First-principles data

Task: estimate the PBEsol result for the Cl_Se defect (site 1 of 2) in Y₈C₃NSe₄ (R3̄m) (1 in 8).
Answer: mean density of states in a window of roughly ±0.4 eV centred on E_F 0.210 states/eV per atom

Task: estimate the r²SCAN result for KNaRuO₄ (P2₁/m).
Answer: distance to the convex hull 74 meV atom⁻¹, atomization energy per atom 4.21 eV/atom and density 3.14 g/cm³

Task: estimate the HSE06 result for Fe₂Zn₃ (P3̄m1).
Answer: min. optical phonon freq. at Γ (imag. as negative) 26.07 cm^-1

Task: estimate the r²SCAN result for PdPtCu₆ (P4/mmm).
Answer: shear modulus 57.5 GPa, Young's modulus E 156 GPa, Poisson ratio 0.36, density 11.4 g/cm³, bulk modulus 179 GPa and universal anisotropy index (5G_V/G_R + K_V/K_R − 6) 1.3